Simulation summary

## MoTaAgO6 in P-31c
DFT (r2SCAN) results
energy above the ground-state hull: 95 meV/atom
cohesive energy Ec: 5.81 eV/atom
mass per unit volume: 6.83 g/cm3
formation enthalpy with spin-orbit coupling: -2.086 eV/atom

## TaRbBr6 in F-43m
r2SCAN+rVV10 results
energy above the ground-state hull: 27 meV/atom
cohesive energy Ec: 3.56 eV/atom
mass per unit volume: 4.38 g/cm3
formation enthalpy with spin-orbit coupling: -1.304 eV/atom

## SOCl2 in P21/c
r2SCAN+rVV10 results
energy above the ground-state hull: 0.0 meV/atom
cohesive energy Ec: 2.84 eV/atom
mass per unit volume: 2.16 g/cm3

## maricite-type FeNaPO4
r2SCAN+U results
energy above the ground-state hull: 45 meV/atom
mass per unit volume: 3.55 g/cm3
observed: density 3.64 g/cm³ (marićite, calculated from X-ray cell)